Formula, Theory, Remark, AF thermal conductivity at room temperature [W m-1 K-1], Thermal diffusivity at room temperature [mm²/s]
glassy (ZrO2)0.953(Ta2O5)0.047, r²SCAN+rVV10, a learned potential made the glass; this method failed its lab check; its conductivities tend to be low, 1.05, 0.411
amorphous Sn61Zn39 oxide, r²SCAN+rVV10, a learned potential made the glass; this method failed its lab check; its conductivities tend to be low, 0.815, 0.316
glassy (Ga2O3)0.31(In2O3)0.24(HfO2)0.45, r²SCAN+rVV10, a learned potential made the glass; this method failed its lab check; its conductivities tend to be low, 0.787, 0.314
glassy (SiO2)0.701(Li2O)0.195(Al2O3)0.104, r²SCAN+rVV10, a learned potential made the glass; this method failed its lab check; its conductivities tend to be low, 1.02, 0.495
amorphous Si28Sb14Ge12Se46, r²SCAN+rVV10, a learned potential made the glass; this method failed its lab check; its conductivities tend to be low, 0.159, 0.121
amorphous Sn31Zn30Si24Ga15 oxide, r²SCAN+rVV10, a learned potential made the glass; this method failed its lab check; its conductivities tend to be low, 0.691, 0.290
glassy HfO2-ZrO2 (molar ratio 58:42), r²SCAN+rVV10, a learned potential made the glass; this method failed its lab check; its conductivities tend to be low, 0.906, 0.358
glassy (SiO2)0.671(Y2O3)0.22(CaO)0.11, r²SCAN+rVV10, a learned potential made the glass; this method failed its lab check; its conductivities tend to be low, 0.709, 0.342
glassy (TiO2)0.788(ZnO)0.176(Ta2O5)0.036, r²SCAN+rVV10, a learned potential made the glass; this method failed its lab check; its conductivities tend to be low, 1.11, 0.412
glassy (ZnO)0.486(SnO2)0.358(Ga2O3)0.127(In2O3)0.029, r²SCAN+rVV10, a learned potential made the glass; this method failed its lab check; its conductivities tend to be low, 0.828, 0.315